First-principles data

CaIr2O6 (space group P-31m, no. 162) was studied in GGA-PBEsol (remark: doubtful), where its cell volume equals 114.1 Å³, its number of formula units Z equals 1 and its volume per atom equals 12.67 Å³.
Within GGA-PBEsol, Ti6C3SO (space group C2, no. 5) is found to have a cell volume (Z = 2) of 256.7 Å³.
Within GFN1-xTB (tight binding), In6P5As (space group C222) is found to have a cell volume of 643.9 Å³ and a number of formula units Z of 2.
Within PET-OMat-S (machine-learned potential), Pb2SeTe (space group Pmc21, no. 26) is found to have a cell volume of 319.9 Å³ and a number of formula units Z of 2.
Fe5SbAs3 (space group Imm2) was studied in r²SCAN (remark: doubtful), where its cell volume (18 atoms) equals 282.3 Å³ and its volume per atom equals 15.68 Å³.
TiVAs (space group P4/nmm, no. 129) was studied in r2SCAN+D3(BJ)+SOC, where its cell volume equals 86.83 Å³ and its number of atoms in the cell equals 6.
Mg2AsBr (space group I-42d, no. 122) was studied in r²SCAN, where its cell volume equals 454.7 Å³ and its number of formula units Z equals 4.
Within r²SCAN, Sr8Ti8C9 (space group P4/nmm, no. 129) is found to have a cell volume of 1257 Å³, a number of atoms in the cell of 50 and a volume per atom of 25.14 Å³.